DFT results

Task: estimate the r2SCAN+U result for K2InUBr6 (space group C2/m).
Answer: E_hull 60 meV per atom and ρ_calc 3.80 g/cm3